| formula | symmetry | system | theory | result |
|---|---|---|---|---|
| MnFeSi₂O₆ | C2/c | at 600 K | r2SCAN+U | median MFP of heat-carrying phonons 4.4 nm; median speed of heat-carrying phonons 3.1 km s⁻¹; median τ of heat-carrying phonons 1.5 ps |
| ScAuZn₄ intermetallic | P6/mmm | - | r²SCAN | shear modulus μ 41.1 GPa; Young's modulus E 109 GPa; Poisson's ratio σ 0.32; volumetric mass density 8.80 g/cm^3; modulus of hydrostatic compression 102 GPa; A^U 0.98 |
| Sc₂RuAl intermetallic | P4/mmm | at 1.5 GPa | GGA-PBEsol | lowest zone-centre optic mode frequency (negative when imaginary) 165.0 1/cm |
| ordered Ge₀.₅Si₀.₅ | P3̄m1 | at 300 K | r²SCAN | frequency at 50% cumulative lattice thermal conductivity for 100 nm grains 118 1/cm; frequency at 90% cumulative lattice thermal conductivity for 100 nm grains 239 1/cm |
| BaAuScSe₃ (barium gold scandium selenide) | P2₁/m | - | r2SCAN+rVV10 | ΔE_hull 45 meV atom⁻¹; energy of cohesion 4.68 eV per atom; volumetric mass density 6.74 g/cm^3; formation energy per atom including spin-orbit coupling -1.616 eV per atom |
| Yb3Rh2H12 | P-3m1 | - | r²SCAN | electric field gradient (EFG) Vzz at rhodium nuclei 0.53 ×10²¹ V/m²; quadrupole asymmetry parameter for rhodium 0.00 |
| CaPbCdO₂ICl | Cm | - | GGA-PBEsol | lowest zone-centre optic mode frequency (negative when imaginary) 54.36 1/cm; ε∞ (isotropic average) 4.930; long-wavelength index of refraction (isotropic average) 2.220 |
| SrCaMg₂Sn₂ intermetallic | P3m1 | - | HSE06 with spin–orbit coupling | carrier concentration n = p in the undoped material at room temperature 1.6e+20 per cm³; carrier concentration n = p in the undoped material at 600 K 1.8e+20 per cm³; carrier concentration n = p in the undoped material at 900 K 2.1e+20 per cm³ |
| WSi₂ contact on 3C-SiC(001) | - | - | r²SCAN | interfacial energy 2.33 J m⁻² |
| La₈Sb₅Te | I4̄ | - | r2SCAN+rVV10 | net magnetization 0.09 μB per atom |
| Pb₂OClF(010) [Cmme] on CaZn₂As₂(101̄1) [P3̄m1] | - | - | r2SCAN+rVV10 with HSE06 band edges | VBO (Pb₂OClF relative to CaZn₂As₂) -3.42 eV; CBO (Pb₂OClF relative to CaZn₂As₂) -1.29 eV |
| La₂Yb₂Te₅ (lanthanum ytterbium telluride) | Pnma | - | r2SCAN+rVV10 | volumetric mass density 7.16 g/cm^3; ΔE vs. competing phases 59 meV atom⁻¹; energy of cohesion 4.63 eV per atom; DOS at EF 0.60 per eV per atom |